Compound & Space group & Case & Functional & Result & measured \\
\hline
Cu1 Te1 & P-3m1, #164 & - & r²SCAN+rVV10 & daylight through a 10 nm film 71 %; width of hyperbolic range 0.55 eV; mean interband ε2 from 800 to 2500 nm 18 & - \\
PbCrO4 & Pnma & - & DFT-r2SCAN & hole mass (along a) 0.96 m_e; hole mass (along b) 8.3 m_e; hole mass (along c) 9.8 m_e & - \\
C1 Ca1 O3 & R-3c, #167 & temperature: 300 & Boltzmann equation in PET-MAD, on a structure that the potential relaxed and DFT didn't & share of the lattice thermal conductivity that is tunnelling between modes at 300 K by the Boltzmann equation in a learned potential 14.51 %; share of the heat-carrying phonons' scattering that is by four-phonon collisions at 300 K by the Boltzmann equation in a learned potential 30.1 %; free path beyond which half of the heat is carried at 300 K by the Boltzmann equation in a learned potential 6.7 nm; lattice thermal conductivity along a at 300 K by the Boltzmann equation in a learned potential 3.46 W/(m K); lattice thermal conductivity along b at 300 K by the Boltzmann equation in a learned potential 3.46 W/(m K); lattice thermal conductivity along c at 300 K by the Boltzmann equation in a learned potential 3.74 W/(m K) & thermal conductivity = 4.6 W/(m K) (calcite, single crystal, in the basal plane, 273 K), thermal conductivity = 5.39 W/(m K) (calcite, single crystal, along c, 273 K) \\
Ga2 In1 Sn2 & P4/mbm, #127 & - & DFT-r2SCAN & quadrupole coupling size (Ga) 10.3 MHz; highest NQR line (Ga) 5.21 MHz; field gradient Vzz (Sn) 6.58 ×10²¹ V/m²; field gradient's asymmetry (Sn) 0.33 & - \\